Computed values

Within r2SCAN+rVV10, RbKO in #189 is found to have a cell volume of 185.6 Å³ and a number of formula units Z of 3. Zr3ZnO in #63 was studied in DFT (r2SCAN), where its cell volume V equals 338.8 Å³ and its number of formula units Z equals 4. Within DFT-PBE, PbAl2HfO6 in #123 is found to have a cell volume (Z = 1) of 103.9 Å³. Cs2SiCl6 in #225 was studied in r2SCAN+rVV10, where its unit cell volume (36 atoms) equals 1026 Å³. Ti2TaNb8 in C2/m was studied in DFT-PBEsol, where its unit cell volume equals 381.2 Å³ and its number of formula units Z equals 2. Li3AgH4 in #166 was studied in SevenNet-l3i5+D3(BJ) (machine-learned potential), where its unit cell volume (hexagonal axes) equals 205.3 Å³ and its number of formula units Z equals 3. Within PET-MAD-S 1.6 (machine-learned potential), Cd6SSe4Te in P3m1 is found to have a unit cell volume (Z = 1) of 350.5 Å³. WMnFeGa in #215 was studied in AM05, where its unit cell volume equals 195.9 Å³ and its number of formula units Z equals 4. anatase titanium dioxide in #141 was studied in hybrid DFT (HSE06), where its unit cell volume equals 135.9 Å³ and its number of atoms in the cell equals 12. Within DFT-PBE, La2CH2 in #164 is found to have a unit-cell volume (Z = 1) of 88.30 Å³. YIn4N5 in C2/m was studied in r2SCAN+D3(BJ), where its conventional cell volume (20 atoms) equals 257.8 Å³ and its volume per atom equals 12.89 Å³. Cd3BiNAs2 in #187 was studied in DFT (r2SCAN), where its unit cell volume equals 185.5 Å³ and its number of atoms in the cell equals 7. Within DFT-PBEsol, TaNb2N3 in Immm is found to have a cell volume (Z = 2) of 127.0 Å³ and a volume per atom of 10.58 Å³. CsFeO2 in #122 was studied in PBE0, where its unit-cell volume (Z = 4) equals 296.5 Å³. BaCu2O3 in #65 was studied in DFT-PBEsol, where its unit-cell volume equals 175.5 Å³, its number of atoms in the cell equals 12 and its volume per atom equals 14.63 Å³. Within DFT (r2SCAN), CaPt3Ge in #99 is found to have a cell volume V of 92.50 Å³, a number of formula units Z of 1 and a volume per atom of 18.50 Å³. titanium digermanide (TiGe2) in #180 was studied in DFT (r2SCAN), where its cell volume V equals 142.2 Å³, its number of formula units Z equals 3 and its volume per atom equals 15.80 Å³. Within DFT-PBE, BaMgCu4 in #191 is found to have a unit-cell volume of 120.1 Å³ and a number of atoms in the cell of 6. Within r2SCAN+D3(BJ), Sn4S5Se3 in #6 is found to have a cell volume of 291.6 Å³ and a number of atoms in the cell of 12. MgLaYAl in #216 was studied in optB88-vdW, where its volume of the conventional unit cell equals 427.3 Å³ and its number of formula units Z equals 4. Within r2SCAN+rVV10, Ba2Ir2CoRhB4 in C222 is found to have a unit cell volume (Z = 2) of 336.6 Å³. Sn2AsS in R-3m was studied in HISS, where its unit-cell volume (hexagonal axes) equals 282.1 Å³, its number of atoms in the cell equals 12 and its volume per atom equals 23.51 Å³. Within BLYP, Ta2O5 in Cmmm is found to have a volume of the unit cell (14 atoms) of 202.0 Å³ and a volume per atom of 14.43 Å³. Within r2SCAN+SOC, In2B2N2SbAs in #8 is found to have a unit cell volume of 257.6 Å³, a number of formula units Z of 2 and a volume per atom of 16.10 Å³. LaCuGa2 in #65 was studied in DFT (r2SCAN), where its unit cell volume (16 atoms) equals 326.2 Å³. Ba2Cu2O3 in C2/m was studied in DFT (r2SCAN), where its unit cell volume equals 295.5 Å³, its number of formula units Z equals 2 and its volume per atom equals 21.11 Å³. Within SevenNet-l3i5 (machine-learned potential), MoTi4V2N7 in #160 is found to have a conventional cell volume (hexagonal axes) of 398.2 Å³, a number of atoms in the cell of 42 and a volume per atom of 9.482 Å³. Within r2SCAN+rVV10, Pb2Sb3O9Br in #147 is found to have a conventional cell volume of 499.8 Å³, a number of atoms in the cell of 30 and a volume per atom of 16.66 Å³. SnGeSi6 in Pm was studied in PET-MAD-S 1.6 (machine-learned potential), where its volume of the conventional unit cell (8 atoms) equals 176.8 Å³. Within PET-OMAD-S (machine-learned potential), In2AlPSb2 in #156 is found to have a unit-cell volume (Z = 1) of 177.1 Å³. Within r2SCAN+rVV10, SrPbI4 in #10 is found to have a unit cell volume (Z = 1) of 263.0 Å³ and a volume per atom of 43.84 Å³. Within SevenNet-l3i5 (machine-learned potential), MgZnIn4O8 in #216 is found to have a cell volume (56 atoms) of 743.9 Å³.